Computed values

CaCoNi (Imma) was studied in r2SCAN, where its Ni quadrupolar coupling magnitude equals 12.8 MHz, its frequency of the uppermost Ni NQR line equals 6.64 MHz, its electric field gradient (EFG) V_zz at cobalt nuclei equals -4.90 ×10²¹ V/m², its asymmetry parameter of the electric field gradient at Co equals 0.46, its Co quadrupolar coupling magnitude equals 49.7 MHz and its frequency of the uppermost Co NQR line equals 10.4 MHz.

amorphous B58Si42 at 2.279 g/cm³ was studied in r²SCAN+rVV10 (remark: a learned potential made the glass), where its p equals -4.5 GPa.

Within r²SCAN+rVV10 with HSE06 band edges, the P42/mnm RuO2(101)/I-42d CuBS2(110) interface (remark: this method failed a lab check: a barrier's change between two metals on one substrate) is found to have a φ_Bn of 1.94 eV and a φ_Bp of 0.80 eV.

cubic Li6O(PO4)Cl (F-43m) was studied in r2SCAN, where its density-of-states mass of conduction electrons equals 0.58 m_e, its conduction band effective density of states N_c at 300 K equals 1.1e+19 cm⁻³, its ΔE to next CB equals 2.34 eV, its hole DOS mass m_dh equals 42 m_e, its effective valence band density of states (300 K) equals 6.9e+21 cm⁻³ and its valence-band separation E_v1 − E_v2 equals 0.00 eV.

monoclinic Ag2CdGeSe3Te (Cm) (-0.8% biaxial strain in the (010) plane) was studied in r2SCAN, where its frequency of the lowest Γ-point optical mode (negative values denote imaginary frequencies) equals 22.57 cm⁻¹.

Within r²SCAN+rVV10 with dielectric-dependent hybrid r²SCAN band edges, an I-42d CuAlSe2(110)/F-43m ZnS(110) heterostructure is found to have a valence band offset ΔE_v (positive if lower in ZnS) of 1.35 eV.

Sr3In2Sn2 (Immm) was studied in r2SCAN, where its L* value equals 74, its a* equals -4, its b* (CIELAB color) equals -3 and its CIELAB chroma C* equals 5.

monoclinic TlBiP2S6 (P21) was studied in r2SCAN (remark: signs depend on the cell's orientation), where its ionic Pockels tensor component r22^ion equals 17.7 pm/V, its ionic Pockels tensor component r61^ion equals 7.52 pm/V, its ionic Pockels tensor component r12^ion equals 7.15 pm/V, its ionic Pockels tensor component r52^ion equals -4.51 pm/V, its ionic Pockels tensor component r41^ion equals -2.41 pm/V and its ionic Pockels tensor component r63^ion equals -1.12 pm/V.

Within r²SCAN+rVV10, P63/mmc MgMoN2(10-12) on F-43m InAs(100) is found to have a shortest interfacial contact distance of 1.83 Å.

Within r2SCAN, rhombohedral ordered Cu4Se1.5S1.5 (R-3m) is found to have an absorption cross section per unit volume of a small sphere in water from 400 to 700 nm of 13 μm²/μm³ and an absorption cross section per unit volume of a small sphere in water from 700 to 1350 nm of 22 μm²/μm³.

Within r²SCAN+rVV10, cubic ordered InAs0.875P0.125 (F-43m) is found to have a pressure coefficient of the highest-frequency mode of 7.1 cm-1/GPa, a Grüneisen parameter γ_i of the highest-wavenumber mode of 1.46, a minimum Grüneisen coefficient of vibrational modes with wavenumbers of at least 50 cm-1 of -2.2 and a bulk modulus of 61 GPa.

Within r2SCAN, cubic ZnMn2Se4 (Fd-3m) is found to have a mean atomic volume of 21.6 Å³ per atom.

Within PBEsol, orthorhombic SrSnPbTe3 (Imm2) is found to have a G_Hill of 21.48 GPa, a modulus of elasticity (Hill average) of 55.04 GPa, a Poisson's ratio ν_H in the Hill approximation of 0.281, a polycrystalline longitudinal sound velocity of 3.287 km s⁻¹ and a shear sound speed (polycrystalline) of 1.814 km s⁻¹.

Within r²SCAN+rVV10 shifted to the HSE06 gap, monoclinic Rb2CrVS4 (C2/c) is found to have a n_∞ of 2.31, a high-frequency dielectric constant ε_∞ of 5.34, a RI at 589 nm of 2.45, a long-wavelength Δn of 0.564, a double refraction for 589 nm light of 1.043 and an energy at which direct absorption first reaches 1 per micrometre of 1.74 eV.

Within LDA, the (110) cubic BeCu surface (Pm-3m) (3.8 Å film) (remark: doubtful) is found to have a near-Fermi-level density of states (DOS, window half-width ≈ 0.2 eV) of 0.465 states/eV per atom.

PaFe3B (Pm-3m) was studied in r2SCAN, where its protactinium site moment equals -0.64 Bohr magnetons, its iron site moment equals 1.05 Bohr magnetons and its boron site moment equals -0.10 Bohr magnetons.